Simulation summary

| compound | symmetry | theory | result | lab value |
|---|---|---|---|---|
| Hf3MoRu2 | P4/mmm | DFT (r2SCAN) | Drude plasma energy (mean over directions) 5.395 eV; Drude plasma energy (in the basal plane) 5.790 eV; Drude plasma energy (along c) 4.500 eV; resistivity times mean free path, ρλ (mean over directions) 10.26 10⁻¹⁶ Ω m²; resistivity times mean free path, ρλ (in the basal plane) 8.631 10⁻¹⁶ Ω m²; resistivity times mean free path, ρλ (along c) 16.49 10⁻¹⁶ Ω m² | - |
| NaCl-type mercury telluride | - | r2SCAN+rVV10 | highest mode slope 5.4 cm-1/GPa; highest mode Gruneisen parameter 3.60; least Gruneisen parameter of modes from 50 cm-1 3.6; bulk modulus 58 GPa | HgTe (F-43m): bulk modulus 45.5 GPa |